Computed values

When B2 RuAl is calculated with GGA-PBEsol, the density of states within about 0.2 eV of the Fermi energy is 0.778 states/eV per atom, the average band velocity magnitude at EF is 5.671 10⁵ m/s, the ħω_p (directional average) is 7.840 eV and the ρ × λ (directional average) is 5.580 10⁻¹⁶ Ω m².

We ran BLYP on monteponite (CdO) (at 2 GPa) and found that its density of states within about 0.2 eV of the Fermi energy is 0.041 states/eV per atom.

We ran r²SCAN on Ru2Pt (No. 164) and found that its density of states within about 0.2 eV of the Fermi energy is 0.995 states/eV per atom and its average band velocity magnitude at EF is 5.430 10⁵ m/s.

When TiAl (No. 10) is calculated with SCAN, the density of states within about 0.2 eV of the Fermi energy is 0.654 states/eV per atom.

We ran PW91 on the (110) surface of NbC (F-43m) (5.1 Å film) and found that its density of states within about 0.2 eV of the Fermi energy is 0.559 states/eV per atom.

When NiAs-type TiAs (No. 194) is calculated with r²SCAN, the density of states within about 0.2 eV of the Fermi energy is 0.763 states/eV per atom and the average band velocity magnitude at EF is 3.138 10⁵ m/s.

We ran rev-vdW-DF2 on a sheet of GeSb2S4 (two layers, turned 180°, S over a deeper S) and found that its density of states within about 0.2 eV of the Fermi energy is 0.127 states/eV per atom and its binding energy per unit area between the two layers is 0.318 J m-2.

We ran PBE+SOC on LaCu2Si2 (No. 139) and found that its density of states within about 0.2 eV of the Fermi energy is 0.280 states/eV per atom.